DFT results

compound & space group & theory & result \\
\hline
ordered Ge$_{0.5}$Sn$_{0.5}$O & Pma2, no. 28 & rev-vdW-DF2 & unit-cell volume (8 atoms) 133.6 Å³ \\
Mg$_2$AgAlSe$_4$ & I$\bar{4}$2m, no. 121 & LDA & volume of the conventional unit cell 388.8 Å³; number of formula units Z 2 \\
RbSn$_2$CN$_3$H$_6$Br$_6$ & R3, no. 146 & r2SCAN+rVV10 & unit-cell volume (hexagonal axes, 57 atoms) 1258 Å³ \\
Ba$_6$Sc$_2$Ti$_4$O$_{17}$ & P6$_3$/mmc, no. 194 & r²SCAN & cell volume V 856.7 Å³; number of formula units Z 2 \\
LaYOSe2 & P21/m & r2SCAN+rVV10 & cell volume V (10 atoms) 245.4 Å³ \\
Zr$_3$S$_2$SeTe$_3$ & R3, no. 146 & rVV10 & volume of the unit cell (hexagonal axes, 27 atoms) 751.1 Å³; volume per atom 27.82 Å³ \\
CsCl-type cesium auride & Pm$\bar{3}$m, no. 221 & rev-vdW-DF2 & unit cell volume (Z = 1) 76.24 Å³ \\
ZrNbMo & I4mm, no. 107 & r²SCAN & unit cell volume (6 atoms) 111.8 Å³; volume per atom 18.64 Å³ \\
Cd$_2$HfZn$_3$ & P4/mmm, no. 123 & GGA-PBEsol & unit cell volume (Z = 1) 103.5 Å³ \\
aluminum arsenate & F$\bar{4}$3m, no. 216 & HSE & unit cell volume 475.3 Å³; number of atoms in the cell 24 \\
Cd2MgSTe2 & Cm & r²SCAN & volume of the conventional unit cell (Z = 2) 371.8 Å³ \\
RhCu2 & P-3m1 & PET-MAD-S 1.6 (machine-learned potential) & cell volume V (3 atoms) 37.19 Å³; volume per atom 12.40 Å³ \\
half-Heusler ScPtSb & - & rSCAN & unit cell volume 256.5 Å³; number of atoms in the cell 12 \\
Mg$_{14}$Cd$_{10}$Zn$_3$Se$_{26}$ & R3m, no. 160 & r²SCAN & unit cell volume (hexagonal axes, 159 atoms) 4283 Å³; volume per atom 26.94 Å³ \\
Cu$_6$GaBi & Pmm2, no. 25 & r²SCAN & unit cell volume (Z = 1) 112.8 Å³ \\
Ni$_2$CuSn & Ama2, no. 40 & PET-MAD-S 1.6 (machine-learned potential) & unit-cell volume (Z = 4) 207.0 Å³; volume per atom 12.94 Å³ \\